AcRh₃Sn₂ (P6/mmm) / r2SCAN / unit-cell volume (6 atoms): 123.9 Å³
BaTeO₃ (P2₁/m) / r2SCAN / unit-cell volume (10 atoms): 187.7 Å³
RbZnLuBr6 (P312) / PBEsol+D3(BJ) / unit-cell volume (9 atoms): 290.9 Å³ / volume per atom: 32.33 Å³
TiHfCN (R3m) / PBE / unit-cell volume (hexagonal axes, 12 atoms): 132.7 Å³